1. hexagonal CeCs2Ge3O9 (P63/m): r²SCAN convex hull distance ΔE_hull 0.0 meV atom⁻¹, E_coh 5.13 eV/atom, density 4.69 g/cm3
2. monoclinic AcY2Na3S6 (C2/m): HSE06 calculated minimum direct energy gap 3.68 eV, calculated band gap including spin-orbit coupling 3.41 eV, calculated min. direct gap (incl. SOC) 3.65 eV
3. NaHg2F5 (Cmcm): r²SCAN me* 0.52 m_0
4. monoclinic RhK2H2F8 (P21/c): r2SCAN shifted to the HSE06 gap calculated onset energy in excess of the band gap Eg 0.05 eV, photon energy at which the direct absorption coefficient reaches 10 μm⁻¹ 4.94 eV, linear absorption coefficient (direct transitions, 589 nm) 0.00 per μm, ideal solar conversion efficiency of a 0.5 micron thick PV cell without phonon-assisted absorption 3.4 %